Calculated properties

EuVO4 (I41/amd)
functional: r2SCAN
net moment per formula unit: 6.00 μB

LaSiBr (#164)
functional: r2SCAN+rVV10
total magnetic moment: 0.00 μB/formula unit

Gd2Zn2O5 (#122)
functional: r2SCAN
remark: the magnetic order is undecided
total magnetic moment: 0.00 μB per formula unit

CaPb3Te4 (#166)
functional: r2SCAN+rVV10
net moment per formula unit: 0.00 μB

Ca5Sm2Rh (#11)
functional: PBEsol
remark: 4f moments left out
total magnetic moment: 0.00 μB per formula unit

3R-lithium titanium disulfide
functional: r2SCAN
net magnetic moment: 0.00 μB/formula unit

KLa4Pd15 (#123)
functional: r2SCAN
remark: the magnetic order is undecided
net magnetic moment: 0.56 μB/formula unit

GdNi4B (#191)
functional: r2SCAN
net moment per formula unit: 7.04 μB

barium hexafluoronickelate(IV) (#166)
functional: r2SCAN
net magnetic moment per f.u.: 0.00 Bohr magnetons

Mn2CoGe (#44)
functional: r2SCAN
net magnetic moment: 0.00 μB/formula unit

boron nitride (#71)
functional: r2SCAN+rVV10
total spin moment: 0.00 μB/formula unit

dicalcium diphosphate (#15)
functional: r2SCAN+rVV10
net moment: 0.00 μB/formula unit

BaSn2AsN (#33)
functional: r2SCAN+rVV10
magnetic moment: 0.00 μB per formula unit

Ni2SnO5 (#164)
functional: r2SCAN+U+rVV10
remark: the magnetic order is undecided
total magnetic moment: 2.0 μB per formula unit

TaMo3S6 (#6)
functional: r2SCAN
magnetic moment: 0.00 μB per formula unit

FeCoPd (#156)
functional: LDA
remark: another spin order may be lower
magnetic moment: 4.78 μB per formula unit

ZrMoSe2Te2 (#10)
functional: rVV10
magnetic moment: 0.48 μB/formula unit

K2Cr2SnO6 (C2/m)
functional: r2SCAN+U
net magnetic moment: 0.00 μB per formula unit

LaCo2Ni3 (#191)
functional: PBE
total magnetic moment: 3.8 μB per formula unit

Cs16LiAg7Nd8Br48 (#225)
functional: HSEsol
remark: 4f moments left out
magnetic moment: 0.00 μB/formula unit

NiRh4ZnAl2 (#123)
functional: r2SCAN
magnetic moment per formula unit: 2.27 μB

Ca3Pd4Ga4 (#217)
functional: r2SCAN
magnetic moment: 0.00 μB per formula unit

Li6LuSb3 (#166)
functional: r2SCAN
net magnetic moment: 0.00 μB per formula unit

Ni3Ga (#194)
functional: r2SCAN+rVV10
magnetic moment: 0.82 μB per formula unit